Computed values

Crystal & Symmetry & System & Functional & Result \\
\hline
Cs$_{2}$AgBiBr$_{6}$ double perovskite & - & +3% biaxial strain in the (111) plane & PBEsol+D3(BJ) & strain energy per atom 6.015 meV atom⁻¹; direction-averaged in-plane stress σ$_{ip}$ (positive for tension) 0.947 GPa \\
Sr2Ru2Ge2N & C2/m & - & DFT-r2SCAN & ε″ (interband, 0.5 eV) 34; ε″ (interband, 0.75 eV) 22; ε″ (interband, 1 eV) 19; ε″ (interband, 1.25 eV) 17; ε″ (interband, 1.5 eV) 15; ε″ (interband, 2 eV) 17 \\
CaY5S6 & C2/m & - & DFT-r2SCAN & density of states at the Fermi level 0.38 per eV per atom \\
Ru$_{7}$B$_{3}$ (11-20) on ScAlN$_{2}$ (010) [wurtzite (10-10)] & - & - & r²SCAN+rVV10 & smallest cross-interface atomic separation 1.45 Å; interface dipole 2.18 eV \\
tetragonal Ba$_{2}$Cu$_{4}$Zn$_{3}$Ga & P-4m2 & - & DFT-r2SCAN & volume 20.4 A^3/atom \\
tetragonal Al$_{2}$SiS & I-42d & neutral Al-site vacancy, Al-rich & DFT-r2SCAN & ΔE$_{f}$ without atomic relaxation 3.30 eV \\
orthorhombic Co$_{2}$Cr$_{3}$O$_{12}$ & Pbcn & - & r²SCAN+U & number of electrons in occupied 3d states per Co atom 6.7; occupied Co 3d band center relative to the valence band maximum -4.63 eV; number of electrons in occupied 3d states per Cr atom 3.9; occupied Cr 3d band center relative to the valence band maximum -3.69 eV; number of electrons in occupied 2p states per O atom 4.7; occupied O 2p band center relative to the valence band maximum -2.32 eV \\
Ag4Co2F9 & C2/c & - & r²SCAN+U & Co-site V$_{zz}$ 9.05 ×10²¹ V/m²; Co quadrupolar asymmetry parameter η$_{Q}$ 0.84; absolute value of the nuclear quadrupole coupling constant of cobalt 91.9 MHz; highest nuclear quadrupole resonance frequency of cobalt 18.2 MHz \\